Computed values

r2SCAN + SOC predicts that orthorhombic Ta6Mn5Co (space group Immm) has a Co orbital moment for magnetization along the b axis of 0.089 μ_B and a Co orbital magnetic moment (spin quantization axis along c) of 0.090 μ_B.
mBJ predicts that orthorhombic CaSnTi2O6 (space group Amm2) has a calculated electronic band gap of 2.11 eV.
r2SCAN gives Heusler AgAuZn2 a ρ_calc of 11.64 g/cm3, an energy above the lowest-energy combination of other phases of -4 meV/atom, a cohesive energy E_c of 2.45 eV per atom and a DOS at E_F of 0.23 per eV per atom.
r2SCAN gives hexagonal Hf3Mn3Ge2Si (space group P-62m) a density of states at the Fermi level of 0.36 per eV per atom.
r2SCAN+rVV10 predicts that CsTe3Se (space group P-1) has a calculated electronic band gap of 0.81 eV.
r2SCAN+rVV10 predicts that the tetragonal Ni3P (100)/tetragonal Sr2TiO4 (001) interface (remark: this method failed a lab check: work of separation) has an interfacial work of separation of 1.47 J m⁻².
r2SCAN predicts that orthorhombic Ce3Rh4Si4 (space group Immm) has a K of 111 GPa.
r2SCAN+rVV10 predicts that trigonal Sc2Te3 (space group P-31c) (at 300 K) has a frequency at which the normalised accumulated lattice thermal conductivity reaches 50% of 38 cm^-1 and a frequency at which the normalised accumulated lattice thermal conductivity reaches 90% of 76 cm^-1.